formula  space group  case  theory  remark  result
KLiFe2P2  #99  -  HSE06 hybrid DFT  -  calculated lowest direct bandgap 1.12 eV
KGa(SeO3)2  #62  absolute temperature 300 K  r2SCAN meta-GGA  -  median group velocity of heat-carrying phonons along the direction of lowest thermal conductivity 1.6 km/s; κ-weighted median phonon lifetime for transport along the least conductive direction 9.0 ps
LaInGe  P3m1  -  HSE06 hybrid DFT  -  calculated VBM–CBM gap 0.0 eV
HgCdS2  #33  S_Cd, at the defect's most favorable μ limit  r²SCAN+rVV10 with HSE06 band edges  further charges may be stable  midgap formation energy 1.70 eV
Sc4Al3Si  #25  -  r2SCAN meta-GGA  -  elastic modulus c44 36.9 GPa; elastic modulus c55 35.5 GPa; elastic modulus c66 91.7 GPa
Rb3CaNi2F9  P-3m1  -  HSE06 hybrid DFT  -  size of the largest magnetic moment inside any nickel atomic sphere 1.76 Bohr magnetons
TaNbMoCr  #216  -  r2SCAN meta-GGA  -  plasma frequency 6.12 eV; Fermi velocity v_F (rms) 5.52 ×10⁵ m/s; resistivity–mean free path product (ρλ) 7.68 ×10⁻¹⁶ Ω m²
InGaBi2  #12  -  r²SCAN+rVV10  -  bulk modulus B_0 44 GPa
Sr3Ca5Mn8O24  #123  -  r²SCAN+U  -  formation energy relative to the convex hull 44 meV atom⁻¹; density 5.05 g cm⁻³
LiAcNI  #160  -  r²SCAN+rVV10  -  principal component of the electric field gradient at the lithium site -0.37 ×10²¹ V/m²; quadrupole asymmetry parameter for lithium 0.00; Li NQCC (absolute value) 0.355 MHz; highest NQR transition frequency for Li 0.177 MHz; principal component of the electric field gradient at the actinium site 39.0 ×10²¹ V/m²; quadrupole asymmetry parameter for actinium 0.00
Pu2HCl3  #12  -  r²SCAN+U  -  N_6d(E_F) of Pu in states/(eV·Pu atom) 0.26; N_5f(E_F) of Pu in states/(eV·Pu atom) 1.81; N_1s(E_F) of H in states/(eV·H atom) 0.007; N_3p(E_F) of Cl in states/(eV·Cl atom) 0.031
CaPdIrO6  #163  -  r2SCAN meta-GGA  -  u_rms,∥c(O, 298 K) 0.097 Å; r.m.s. amplitude of thermal vibration of O transverse to the c-axis at T = 298 K 0.083 Å
hcp holmium  -  -  r2SCAN meta-GGA  -  bare intraband plasma frequency ħω_p 3.35 eV; minimum principal-axis bare plasma energy ħω_p,min 3.14 eV; lowest plasmon frequency 7.56 eV; solar absorptance of an opaque sample 45 %; T_lum (film thickness 10 nm) 24 %; bandwidth of hyperbolic dispersion 0.00 eV
Rb2TlGe2Cl7  #12  -  r²SCAN+rVV10  -  formation energy from the elements -1.4 eV atom⁻¹
NiRh2Sn4  #166  -  r2SCAN meta-GGA  metallic, and in good metals electrons carry most of the heat  bulk modulus divided by modulus of rigidity 2.69; longitudinal elastic wave velocity (v_l) 4.51 km/s; transverse sound velocity 2.25 km/s; Debye velocity 2.52 km/s; Debye temperature (Θ_D) 279 K; theoretical minimum κ_L 0.69 W/m-K
CaBiO3  #146  absolute temperature 300 K  r2SCAN meta-GGA  -  phonon frequency below which 50% of the heat is carried 42 cm-1; phonon frequency below which 90% of the heat is carried 134 cm-1